First-principles data

With DFT-r2SCAN, we obtain for Au6AsPO8 (#195) a unit cell volume of 230.0 Å³ and a number of formula units Z of 1.
Calculations on Ga7AlP4As4 (#160) with SevenNet-l3i5 (machine-learned potential) yield a unit cell volume (hexagonal axes) of 1063 Å³, a number of formula units Z of 3 and a volume per atom of 22.14 Å³.
Calculations on LiPd5Cu2 (#139) with DFT-r2SCAN yield a unit cell volume of 220.3 Å³ and a number of formula units Z of 2.
With GFN1-xTB (tight binding), we obtain for Co2Ni3Si10 (#139) a unit cell volume of 429.7 Å³, a number of atoms in the cell of 30 and a volume per atom of 14.32 Å³.
With DFT-r2SCAN, we obtain for Ba11Ir3O18(O2)2 (#20) a unit cell volume (Z = 4) of 2376 Å³.
Calculations on YMoSe3 (#155) with r2SCAN+rVV10 yield a unit cell volume (hexagonal axes, Z = 6) of 746.1 Å³.
With PET-OMat-S (machine-learned potential), we obtain for Ta2NbCN2 (#8) a unit cell volume of 282.6 Å³ and a number of formula units Z of 4.
Calculations on AgLa2Y (#119) with r2SCAN+SOC yield a unit cell volume of 239.1 Å³, a number of formula units Z of 2 and a volume per atom of 29.89 Å³.
With DFT-PBEsol, we obtain for Li2S (#194) a unit cell volume of 91.82 Å³, a number of formula units Z of 2 and a volume per atom of 15.30 Å³.
Calculations on Y4BSe2S (#65) with DFT-r2SCAN yield a unit cell volume (Z = 2) of 359.8 Å³.
With DFT-PBE, we obtain for WC-type MoC a unit cell volume (2 atoms) of 20.75 Å³ and a volume per atom of 10.38 Å³.
Calculations on ZrSn2GeO8 (#82) with MACE-MPA-0 (machine-learned potential) yield a unit cell volume (24 atoms) of 270.9 Å³.
Calculations on CoNi3 (#59) with DFT-r2SCAN yield a unit cell volume of 84.59 Å³ and a number of atoms in the cell of 8.
Calculations on MnFeSe2 (#122) with DFT-r2SCAN yield a unit cell volume of 377.9 Å³, a number of formula units Z of 4 and a volume per atom of 23.62 Å³.
Calculations on UOs3B2 (P6/mmm) with DFT-PBE yield a unit cell volume (Z = 1) of 79.62 Å³ and a volume per atom of 13.27 Å³.
Calculations on SnTe2 (#166) with rVV10 yield a unit cell volume (hexagonal axes, Z = 3) of 297.5 Å³.
Calculations on TiV3O8 (#44) with DFT-PBE yield a unit cell volume of 488.9 Å³ and a number of atoms in the cell of 48.
Calculations on Mg2GeSiN4 (#31) with DFT-r2SCAN yield a unit cell volume (16 atoms) of 177.8 Å³.
Calculations on C54 TiGe2 (Fddd) with DFT-r2SCAN yield a unit cell volume of 379.9 Å³ and a number of atoms in the cell of 24.
With DFT-PBEsol, we obtain for Zr4NiPt3Ge4 (#6) a unit cell volume of 197.1 Å³ and a number of atoms in the cell of 12.
With PET-OMAD-S (machine-learned potential), we obtain for Cu4I3Cl (#215) a unit cell volume of 194.6 Å³, a number of formula units Z of 1 and a volume per atom of 24.32 Å³.
With MACE-MPA-0 (machine-learned potential), we obtain for Mg2ZrSnO6 (#146) a unit cell volume (hexagonal axes, 30 atoms) of 354.1 Å³ and a volume per atom of 11.80 Å³.
Calculations on monoclinic PbTeO3 with DFT-r2SCAN yield a unit cell volume of 2183 Å³ and a number of atoms in the cell of 120.
Calculations on MgTaN2 (#141) with optB86b-vdW yield a unit cell volume of 163.3 Å³ and a number of formula units Z of 4.
With DFT-r2SCAN, we obtain for Co4GaAl3 (#229) a unit cell volume of 183.2 Å³, a number of formula units Z of 2 and a volume per atom of 11.45 Å³.
With MACE-MPA-0 (machine-learned potential), we obtain for CsInCuSe2 (#67) (remark: doubtful: it relaxed to a cell whose proportions differ from the given one's by over 8%) a unit cell volume of 668.4 Å³, a number of atoms in the cell of 20 and a volume per atom of 33.42 Å³.
With r2SCAN+rVV10, we obtain for LaBiSnO6 (#33) a unit cell volume (Z = 4) of 500.0 Å³.
Calculations on BaSrCrNbO6 (#216) with PBEsol+U (remark: not the ground state) yield a unit cell volume of 505.5 Å³ and a number of atoms in the cell of 40.
With optB86b-vdW, we obtain for TiTaNi2Si4 (#25) a unit cell volume (8 atoms) of 107.7 Å³ and a volume per atom of 13.46 Å³.
Calculations on Zn2MoO4(SeO3) (P21) with LAK yield a unit cell volume of 312.6 Å³ and a number of atoms in the cell of 22.
Calculations on Hg3SSeTe (Imm2) with DFT-r2SCAN yield a unit cell volume of 364.0 Å³, a number of atoms in the cell of 12 and a volume per atom of 30.33 Å³.
Calculations on CdCl2 (#225) with DFT (LDA) yield a unit cell volume of 257.1 Å³ and a number of formula units Z of 4.